Crystal & Symmetry & Method & Sommerfeld parameter γ [mJ/(mol K²)] \\
\hline
ordered Hf$_{0.5}$Zr$_{0.5}$MoN$_{2}$ & P3m1 & PBEsol+DMFT & 3.164 \\